Formula  Space group  System  Method  Remark  Result
Zr3O (10-11) [R-3c]/NaCl (100) [Fm-3m] interface  -  -  r²SCAN+rVV10  this method failed a lab check: work of separation  W_sep 0.66 J/m^2
BiIrS  P213  (110) surface, ending in S over Ir, from the bulk band edges  DFT-r2SCAN  -  surface IP 5.04 eV
yttrium titanium oxysulfide  I4/mmm  -  G₀W₀@r²SCAN (with r²SCAN's spin-orbit coupling added)  -  calculated minimum direct band gap (G0W0+SOC) 2.56 eV; calculated offset of the smallest direct gap above the band gap in G0W0 with SOC 0.00 eV
Ta2RuRh  I4/mmm  -  DFT-r2SCAN  -  Fermi-level density of states 1.02 per eV per atom